Calculated properties

With DFT-r2SCAN, we obtain for InAlP$_{2}$ (Cm) a unit cell volume of 550.2 Å³ and a number of formula units Z of 6.
With HSEsol, we obtain for SrCuScSe$_{3}$ (P2$_{1}$/m) a unit cell volume (12 atoms) of 273.2 Å³ and a volume per atom of 22.77 Å³.
With PBE+D3(BJ), we obtain for InSbSTe$_{2}$ (R3m) a unit cell volume (hexagonal axes) of 423.2 Å³, a number of atoms in the cell of 15 and a volume per atom of 28.21 Å³.
Calculations on Cu2HgSnTe3Se (#8) with r2SCAN+rVV10 yield a unit cell volume of 453.0 Å³, a number of atoms in the cell of 16 and a volume per atom of 28.31 Å³.
With DFT-r2SCAN, we obtain for SrHfS$_{2}$ (P6$_{3}$/mmc) a unit cell volume (Z = 2) of 169.2 Å³ and a volume per atom of 21.15 Å³.
With DFT-r2SCAN, we obtain for Ca2LaTaO6 (R3) a unit cell volume (hexagonal axes, 30 atoms) of 420.0 Å³.
With DFT-PBE, we obtain for alpha-Ge a unit cell volume (8 atoms) of 191.1 Å³.
With HSE06+D3, we obtain for LaPO$_{4}$ (P2$_{1}$/c) a unit cell volume of 300.0 Å³ and a number of formula units Z of 4.
Calculations on Ca$_{3}$LaSb$_{3}$ (R3c) with r2SCAN+rVV10 yield a unit cell volume (hexagonal axes, Z = 6) of 1301 Å³.
With DFT-r2SCAN, we obtain for Ni$_{2}$Co$_{3}$O$_{8}$ (C2/m) a unit cell volume of 239.7 Å³, a number of formula units Z of 2 and a volume per atom of 9.220 Å³.
With r2SCAN+SOC, we obtain for Cu$_{6}$In$_{2}$N (Fm$\bar{3}$m) a unit cell volume (36 atoms) of 475.3 Å³ and a volume per atom of 13.20 Å³.
With PET-OMAD-S (machine-learned potential), we obtain for MoW$_{3}$Ru$_{10}$Cu$_{2}$ (Imm2) a unit cell volume of 435.7 Å³ and a number of formula units Z of 2.
With DFT-HSE06, we obtain for Hf5ZrAs8 (I-4) a unit cell volume of 532.1 Å³ and a number of formula units Z of 2.
With rVV10, we obtain for bismuthinite (Bi2S3) (Pnma) a unit cell volume of 520.2 Å³ and a number of formula units Z of 4.
With DFT-r2SCAN, we obtain for ScY$_{2}$N$_{3}$ (Immm) a unit cell volume of 163.6 Å³ and a number of atoms in the cell of 12.
Calculations on Na5CuOTe2 (P4mm) with DFT-r2SCAN yield a unit cell volume of 252.5 Å³ and a number of atoms in the cell of 9.
Calculations on GaB$_{2}$NP$_{2}$ (P3m1) with PET-OMAD-S (machine-learned potential) yield a unit cell volume (6 atoms) of 69.94 Å³.
With DFT-r2SCAN, we obtain for ordered AlP$_{0.5}$Sb$_{0.5}$ (P4/mmm) a unit cell volume of 80.20 Å³ and a number of atoms in the cell of 4.
Calculations on Na$_{3}$Li$_{3}$V$_{2}$F$_{12}$ (R$\bar{3}$c) with r2SCAN+U yield a unit cell volume (hexagonal axes) of 2803 Å³ and a number of formula units Z of 12.
With HSE12, we obtain for ordered LiBeAs$_{0.25}$P$_{0.75}$ (Imm2) a unit cell volume of 342.9 Å³ and a number of atoms in the cell of 24.
With DFT-PBEsol, we obtain for ordered Cd$_{0.5}$Hg$_{0.5}$Te (P3m1) a unit cell volume of 136.9 Å³ and a number of atoms in the cell of 4.
Calculations on ZrIrGe (Pnma) with DFT-r2SCAN yield a unit cell volume of 201.2 Å³ and a number of atoms in the cell of 12.
Calculations on D022 TaAl$_{3}$ with r2SCAN+rVV10 yield a unit cell volume (8 atoms) of 124.5 Å³ and a volume per atom of 15.56 Å³.
Calculations on SrCF (C2/m) with DFT-PBEsol yield a unit cell volume of 207.9 Å³ and a number of atoms in the cell of 12.
With r2SCAN+rVV10, we obtain for TaTe$_{4}$ (P4/mcc) a unit cell volume (Z = 2) of 294.4 Å³.
With MACE-MPA-0 (machine-learned potential), we obtain for HfTiNb$_{2}$N$_{4}$ (Pmm2) a unit cell volume of 85.42 Å³ and a number of formula units Z of 1.
Calculations on ordered Rb$_{0.5}$K$_{0.5}$AlF$_{4}$ (Cmmm) with DFT-PBEsol yield a unit cell volume of 322.7 Å³, a number of atoms in the cell of 24 and a volume per atom of 13.45 Å³.
Calculations on MgTa$_{2}$Ni$_{9}$ (P4/mmm) with DFT-r2SCAN yield a unit cell volume (12 atoms) of 142.7 Å³.
With PET-OMAD-S (machine-learned potential), we obtain for MoZrC$_{2}$ (P3m1) a unit cell volume of 105.6 Å³ and a number of atoms in the cell of 8.
With PET-MAD-S 1.6+D3(BJ) (machine-learned potential), we obtain for Ra$_{3}$BaO$_{4}$ (Cmmm) a unit cell volume of 360.5 Å³ and a number of atoms in the cell of 16.
Calculations on CuAlSnS4 (I-4) with DFT-PBEsol yield a unit cell volume of 295.0 Å³ and a number of formula units Z of 2.
Calculations on VMo (Cmm2) with PET-OMAD-S (machine-learned potential) yield a unit cell volume (Z = 6) of 169.7 Å³.